{"formula": "cesium hexafluoroarsenate", "sg": "R-3, no. 148", "case": "valence-band holes", "xc": "HSE06 with spin–orbit coupling", "remark": "The holes are so heavy that they may hop rather than move in bands, which the calculation assumes", "(S²σ/τ)_max at T = 300 K [×10¹⁰ W/(m K² s)]": 5.8, "(S²σ/τ)_max at T = 600 K [×10¹⁰ W/(m K² s)]": 5.2, "(S²σ/τ)_max at T = 900 K [×10¹⁰ W/(m K² s)]": 4.3}